Computed values

With r²SCAN, we obtain for K3TaSeTe3 [R3m] a volume of the unit cell (hexagonal axes) of 915.0 Å³ and a number of formula units Z of 3.
With GGA-PBEsol, we obtain for PbSn₂Si [P6̄m2] a volume of the unit cell (Z = 2) of 256.1 Å³.
With PET-OMAD-S (machine-learned potential), we obtain for HgBeGe₂As₄ [P1] a volume of the unit cell (Z = 2) of 354.5 Å³ and a volume per atom of 22.16 Å³.
Calculations on SrSiAsP [I2₁2₁2₁] with r²SCAN+rVV10 yield a volume of the unit cell (Z = 4) of 381.9 Å³ and a volume per atom of 23.87 Å³.
Calculations on Pb₂SSe [C2/m] with LDA yield a volume of the unit cell of 210.8 Å³ and a number of formula units Z of 2.
Calculations on Sc3AuGa2 [P4/mmm] with r²SCAN yield a volume of the unit cell of 113.8 Å³, a number of atoms in the cell of 6 and a volume per atom of 18.97 Å³.
With r²SCAN, we obtain for SnHfGeO₆ [Pna2₁] a volume of the unit cell (Z = 4) of 395.3 Å³ and a volume per atom of 10.98 Å³.
Calculations on MnKF₆ [C2/m] with r²SCAN+U yield a volume of the unit cell of 220.8 Å³ and a number of atoms in the cell of 16.
Calculations on Rh₆SrGe₄ [P6̄m2] with r²SCAN yield a volume of the unit cell (11 atoms) of 172.9 Å³.
With GGA-PBEsol, we obtain for SrTa2SO5 [Cm] a volume of the unit cell of 281.1 Å³, a number of atoms in the cell of 18 and a volume per atom of 15.62 Å³.
With LDA, we obtain for In₄Se₃ [Pnnm] a volume of the unit cell (28 atoms) of 729.0 Å³ and a volume per atom of 26.03 Å³.
With GGA-PBE, we obtain for AlBiO₃ [I4/mcm] a volume of the unit cell of 220.5 Å³ and a number of atoms in the cell of 20.
Calculations on Ga₃Sc₄N₇ [R3m] with PET-OMat-S (machine-learned potential) yield a volume of the unit cell (hexagonal axes) of 453.3 Å³ and a number of atoms in the cell of 42.
With GGA-PBEsol, we obtain for LiRhSe2 [P-3m1] a volume of the unit cell (4 atoms) of 69.98 Å³.
Calculations on LiRbF₂ [C2/c] with r²SCAN yield a volume of the unit cell of 497.9 Å³ and a number of formula units Z of 8.
Calculations on TiHfGe₂Si₂ [F222] with GGA-PBEsol yield a volume of the unit cell of 375.0 Å³ and a number of formula units Z of 4.